HISS+SOC gives the radium barium oxide Ra$_{3}$BaO$_{4}$ (Cmmm) a unit-cell volume of 359.8 Å³ and a number of atoms in the cell of 16.

PET-OMAD-S (machine-learned potential) predicts that LaZnSi (P-6m2) has a unit-cell volume (3 atoms) of 64.87 Å³ and a volume per atom of 21.62 Å³.

GGA-PBEsol predicts that Sc2S3 (R-3c) has a unit-cell volume (hexagonal axes, Z = 6) of 616.8 Å³.

PET-OMat-S (machine-learned potential) gives the cobalt nickel silicide Co$_{2}$NiSi$_{6}$ (P-3m1) a unit-cell volume of 116.0 Å³ and a number of formula units Z of 1.

PET-OMat-S (machine-learned potential) predicts that TaRu2 (Cmmm) has a unit-cell volume (12 atoms) of 183.0 Å³ and a volume per atom of 15.25 Å³.

HSE06+D3 gives rhombohedral Sb2Te3 (R-3m) a unit-cell volume (hexagonal axes) of 481.7 Å³ and a number of formula units Z of 3.

PET-OMAD-S (machine-learned potential) predicts that alpha-quartz O$_{2}$Si (P3$_{2}$21) has a unit-cell volume of 116.0 Å³ and a number of atoms in the cell of 9.

r²SCAN predicts that the titanium zirconium carbide Ti$_{4}$ZrC$_{4}$ (I4/m) has a unit-cell volume (Z = 2) of 215.5 Å³.

GGA-PBEsol predicts that ordered CdS$_{0.5}$Se$_{0.5}$ (P6$_{3}$mc) has a unit-cell volume (8 atoms) of 210.9 Å³.

SevenNet-0 (machine-learned potential) gives KAuH2O2 (Pm) a unit-cell volume of 82.37 Å³ and a number of formula units Z of 1.

r2SCAN+rVV10 predicts that intermetallic W$_{2}$Mo$_{4}$Co$_{3}$Ru (Amm2) has a unit-cell volume of 280.6 Å³ and a number of formula units Z of 2.

rev-vdW-DF2 gives I$_{2}$La$_{2}$S (R-3m) a unit-cell volume (hexagonal axes, 15 atoms) of 505.2 Å³.

GGA-PBEsol predicts that GeHf$_{2}$O$_{16}$Si$_{3}$Zr$_{2}$ (P-4m2) has a unit-cell volume of 264.3 Å³ and a number of formula units Z of 1.

LAK gives ordered Sn$_{0.5}$Ge$_{2.5}$Pb$_{2}$ (I-4) a unit-cell volume of 676.9 Å³, a number of atoms in the cell of 20 and a volume per atom of 33.85 Å³.

rSCAN predicts that AlTaO4 (P-4m2) has a unit-cell volume (Z = 1) of 58.83 Å³.

MACE-MPA-0 (machine-learned potential) predicts that CaSb2 (Cmcm) has a unit-cell volume of 346.2 Å³, a number of atoms in the cell of 12 and a volume per atom of 28.85 Å³.